CsGd(NH2)4 (No. 9) by DFT-r2SCAN → T_ord (mean field) 5.7 K, paramagnetic Curie–Weiss temperature -5.6 K, energy width of the spin-wave spectrum 0.43 meV, maximum magnon propagation speed 0.19 km/s
GeVTe6 (No. 12) by r2SCAN+rVV10 → T_ord (mean field) 115 K, paramagnetic Curie–Weiss temperature 95 K, energy width of the spin-wave spectrum 113 meV, maximum magnon propagation speed 10 km/s
Rb6Mn3Cl14 (P3) by r2SCAN+U+rVV10 → T_ord (mean field) 5.5 K, paramagnetic Curie–Weiss temperature 3.1 K
Co(C4H6N8)(N3)2 (No. 2) by r2SCAN+rVV10 → T_ord (mean field) 107 K, paramagnetic Curie–Weiss temperature -107 K, energy width of the spin-wave spectrum 18 meV, maximum magnon propagation speed 15 km/s
CaMg14CoO16 (Pmmm) by DFT-r2SCAN → T_ord (mean field) 190 K, paramagnetic Curie–Weiss temperature -178 K, energy width of the spin-wave spectrum 34 meV, maximum magnon propagation speed 22 km/s, minimum magnon velocity v_min 1.4 km/s
Ti4VZn (No. 12) by DFT-r2SCAN → T_ord (mean field) 544 K, paramagnetic Curie–Weiss temperature -544 K
KYCu2O4 (No. 123) by DFT-r2SCAN → T_ord (mean field) 334 K, paramagnetic Curie–Weiss temperature -348 K, energy width of the spin-wave spectrum 502 meV, maximum magnon propagation speed 130 km/s
C12H16CoN2O8 (Imm2) by r2SCAN+rVV10 → T_ord (mean field) 11 K, paramagnetic Curie–Weiss temperature -11 K, energy width of the spin-wave spectrum 2.0 meV, maximum magnon propagation speed 2.1 km/s